Computed values

According to r2SCAN+U, Mg3Fe3(PO4)4 (P1) has a unit cell volume (26 atoms) of 324.5 Å³.
According to r²SCAN, CsBeIrF6 (P21/m) has a conventional cell volume of 298.8 Å³ and a number of formula units Z of 2.